DFT results

1. Ca₂O₁₂Ra₃SrW₂ (space group R3): r2SCAN unit cell volume (hexagonal axes) 901.8 Å³, number of formula units Z 3, volume per atom 15.03 Å³
2. AsBiIn₂ (space group P4̄m2): PBEsol unit cell volume (Z = 1) 102.5 Å³
3. ordered Sn₀.₅Si₀.₅O₂ (space group I4₁/amd): r2SCAN unit cell volume 253.7 Å³, number of atoms in the cell 24
4. O₇TaY₃ (space group Cmcm): MACE-MPA-0 (machine-learned potential) unit cell volume (44 atoms) 593.6 Å³
5. antifluorite lithia: PET-OMAD-S (machine-learned potential) unit cell volume (12 atoms) 96.03 Å³
6. Fe₆Mn (space group C2/m): SevenNet-0 (machine-learned potential) unit cell volume (14 atoms) 156.6 Å³
7. C₃Ho₂Ta₂ (space group C2/m): r2SCAN unit cell volume (Z = 2) 214.1 Å³
8. In₃Pd₂Sr₄ (space group C2/m): r2SCAN unit cell volume (18 atoms) 551.9 Å³, volume per atom 30.66 Å³
9. Nb3B4 (space group Immm): PET-MAD-S 1.6 (machine-learned potential) unit cell volume (14 atoms) 147.3 Å³
10. Ge₂LaSn₂ (space group P3̄m1): optB88-vdW unit cell volume 137.7 Å³, number of formula units Z 1
11. BiMgRb (space group P4/nmm): r2SCAN+rVV10 unit cell volume 211.1 Å³, number of formula units Z 2
12. Ba12Mg3Ir2 (space group Immm): r2SCAN unit cell volume 1545 Å³, number of formula units Z 2, volume per atom 45.45 Å³
13. SrBr2 (space group Pnma): r2SCAN+rVV10 unit cell volume 359.3 Å³, number of atoms in the cell 12
14. Mg2AlNb6C3 (space group Cm): PET-OMAD-S (machine-learned potential) unit cell volume 362.5 Å³, number of formula units Z 2, volume per atom 15.10 Å³
15. AlGe₂Sb (space group I4̄2d): HISS unit cell volume 416.3 Å³, number of atoms in the cell 16, volume per atom 26.02 Å³
16. Ga7P2As3Sb2 (space group R3m): PBEsol unit cell volume (hexagonal axes) 988.5 Å³, number of formula units Z 3
17. PoRa (space group Fm3̄m): PET-MAD-S 1.6 (machine-learned potential) unit cell volume 398.7 Å³, number of atoms in the cell 8
18. PdAu6Al (space group P4/mmm): EAM (force field) unit cell volume (8 atoms) 133.5 Å³
19. BiSr₂ (space group I4/mmm): PBE unit cell volume 479.7 Å³, number of formula units Z 4
20. CaIn₂ (space group P6₃/mmc): MACE-MPA-0 (machine-learned potential) unit cell volume 163.2 Å³, number of formula units Z 2
21. V5CrRu4 (space group P4/mmm): PBEsol unit cell volume 128.6 Å³, number of formula units Z 1
22. HgLi₂SiTe₄ (space group I4̄2m): r2SCAN+rVV10 unit cell volume 479.0 Å³, number of atoms in the cell 16
23. CuGe4Se3Te2 (space group I4mm): r2SCAN unit cell volume 464.6 Å³, number of formula units Z 2
24. In₃Pd₂ (space group P3̄m1): LDA unit cell volume 94.95 Å³, number of formula units Z 1, volume per atom 18.99 Å³